hexagonal MnGaAm<sub>3</sub>S<sub>7</sub> (space group P6<sub>3</sub>); r2SCAN; Ga–S nearest-neighbor distance 2.26 Å; Mn–S nearest-neighbor distance 2.48 Å; Am–S nearest-neighbor distance 2.82 Å
tetragonal Sc<sub>3</sub>NiAl<sub>2</sub> (space group P4/mmm); r2SCAN; interband ε<sub>2</sub> at 3 eV 15; interband ε<sub>2</sub> at 5 eV 6.5
Pt14AgSb (space group Cmmm); r2SCAN; resistivity–mean free path product along the worst axis 8.22 ×10⁻¹⁶ Ω m²
rhombohedral ScAg<sub>2</sub>Ga<sub>2</sub> (space group R-3m); r2SCAN; hyperbolic spectral bandwidth Δ(ħω) 0.00 eV; avg. Im ε<sub>inter</sub> for λ from 800 to 2500 nm 34
monoclinic SrReN<sub>3</sub> (space group C2/c); r2SCAN; volume 16.9 Å³/atom
LiZr2RhIrCuSn2 (space group R3m), temperature: 600, bands: hse06, carriers: holes, doping: 19; AMSET without the carriers' screening of phonons (r2SCAN's bands fitted to HSE06's, with spin-orbit coupling); S (AMSET, p = 10¹⁹ cm⁻³, T = 600 K) 596 uV/K; p-type PF_max (AMSET, 600 K) 93.6 μW/(cm K²); AMSET best-axis power factor S²σ at optimal hole doping at 600 K 96.1 μW/(cm K²); ratio of the maximum p-type power factor along the best axis to the worst-axis power factor at the same carrier concentration (AMSET, 600 K) 1.0; maximum p-type thermoelectric figure of merit at 600 K (assumed κ<sub>L</sub>) 2.39
tetragonal TiWRh<sub>6</sub> (space group P4/mmm); r2SCAN; Fermi-level DOS including spin-orbit effects 0.47 per eV per atom; cohesive energy with SOC 5.97 eV per atom
monoclinic Ga<sub>2</sub>Se<sub>5</sub> (space group C2/m), hole carriers; HSE06 + spin-orbit coupling; thermoelectric power (TEP) at 300 K with doping of 1e+18 per cubic centimetre 535 uV/K; thermoelectric power (TEP) at 300 K with doping of 1e+19 per cubic centimetre 339 uV/K; thermoelectric power (TEP) at 300 K with doping of 1e+20 per cubic centimetre 160 uV/K; thermoelectric power (TEP) at 300 K with doping of 1e+21 per cubic centimetre 53 uV/K
cubic CeOs<sub>4</sub>Sb<sub>12</sub> (space group Im-3); r2SCAN; principal component of the electric field gradient at the cerium site 0.00 ×10²¹ V/m²; principal component of the electric field gradient at the antimony site -21.9 ×10²¹ V/m²; asymmetry parameter of the electric field gradient at Sb 0.43; Sb NQCC (absolute value) 288 MHz; Sb NQR frequency ν<sub>NQR</sub> (highest line) 83.5 MHz
NaTi2Cl6 (space group C2/m); r2SCAN+U shifted to the HSE06 gap; calculated absorption edge offset above E<sub>g</sub> 0.00 eV; direct absorption onset at α = 10 μm⁻¹ 1.04 eV; α at 589 nm (direct transitions only) 0.082 per μm
tetragonal Na<sub>2</sub>Mg<sub>2</sub>PSb (space group P4mm); MGGAC (remark: doubtful); harmonic mean of the directional hole effective masses 0.565 m0
cubic Ba<sub>2</sub>InTaO<sub>6</sub> (barium indium tantalate) (space group Fm-3m), (100) slab, O termination above 2 Ba, from the bulk band edges; r2SCAN; surface electron affinity χ -0.59 eV